Compound & Space group & Functional & Result \\
\hline
Hf2SeS & Imma & rVV10 & volume of the conventional unit cell 311.8 Å³; number of atoms in the cell 16 \\
Sr3Pd2Sn3 & C2/m & r²SCAN & volume of the conventional unit cell 452.3 Å³; number of formula units Z 2; volume per atom 28.27 Å³ \\
Hf3Co2Si3 & Cmcm & PBE & volume of the conventional unit cell (Z = 4) 489.1 Å³ \\
Sc3In3Sb2Te4 & P-1 & r²SCAN & volume of the conventional unit cell (Z = 1) 352.1 Å³ \\
B5O15Pr3Yb3 & P6_3mc & HSE06 & volume of the conventional unit cell 616.7 Å³; number of atoms in the cell 52 \\
Sc2Fe2Zn & Immm & r²SCAN & volume of the conventional unit cell (10 atoms) 166.2 Å³ \\
Ba5Bi4 & Cmce & SevenNet-0+D3(BJ) (machine-learned potential) & volume of the conventional unit cell 1536 Å³; number of atoms in the cell 36 \\
NbNi3Pt6Sc2 & C2/m & SevenNet-l3i5 (machine-learned potential) & volume of the conventional unit cell 361.9 Å³; number of atoms in the cell 24 \\
Al2LiNi & Fm-3m & MACE-MPA-0 (machine-learned potential) & volume of the conventional unit cell (16 atoms) 201.7 Å³; volume per atom 12.61 Å³ \\
NpNi2Ge2 & P4/mmm & r²SCAN & volume of the conventional unit cell (Z = 2) 161.4 Å³ \\
Zr3Pt3As4 & I-43d & r2SCAN+rVV10 & volume of the conventional unit cell 735.2 Å³; number of atoms in the cell 40 \\
orthorhombic silver(I) chromate & - & LDA & volume of the conventional unit cell (Z = 4) 353.1 Å³ \\